Computed values

We ran the study of a defect in HSE06 (with r2SCAN's lattice and size correction) on Ni at an interstitial site in ordered BeSn<sub>0.5</sub>Si<sub>0.5</sub>P<sub>2</sub> (I-4, no. 82) and found that its donor level below the CBM (HSE06) is 1.19 eV and its deepest defect transition level measured from the nearer of the VBM and CBM (HSE06) is 0.44 eV.